First-principles data

## Al2SSe2 (Imm2), on the lattice of Ga2SSe2
r2SCAN results
mean bond length between the Al site and its 4 nearest neighbours: 2.367 Å